First-principles data

MgIr2O4 (space group Fd-3m); r²SCAN; bulk modulus 184 GPa
Fe4Rh5Cu (space group P4/mmm); r²SCAN; bulk modulus 214 GPa
BeAl4S7 (space group C2/m); r²SCAN; bulk modulus 83 GPa
EuIr2P2 (space group P3_221); r²SCAN; bulk modulus 150 GPa